DFT results

| Formula | Space group | System | Functional | Remark | Theoretical energy gap [eV] |
|---|---|---|---|---|---|
| YbYSe3 | Cmcm | - | HSE | - | 0.96 |
| Mg$_{2}$GeS$_{4}$ | Fd-3m | - | HSE | - | 1.28 |
| Al$_{2}$SnS | I-42d | - | GGA-PBEsol | - | 0.84 |
| Hf2TiTaN | P4/mmm | - | PBEsol+DMFT | - | 0.00 |
| InGa2Sn | Fm-3m | - | HSE | - | 0.00 |
| AgCu2Sn2 | P-6m2 | on the lattice of PdCu2Sn2 | MS0 | - | 0.00 |
| C$_{6}$H$_{4}$F$_{4}$Br$_{2}$P$_{2}$ | P-1 | at 4.5 GPa | RS-DDH | - | 4.00 |
| RbLiCdO$_{2}$ | P3m1 | - | MS-PBEl | doubtful: the cell isn't fully relaxed | 1.52 |